According to PBEsol, HfTa3Rh4 (Cm, No. 8) (-0.8% biaxial strain in the (001) plane) has a d_max from Rh to its first coordination shell of 3.247 Å and a relative change in the (001) interplanar spacing of 0.665 %.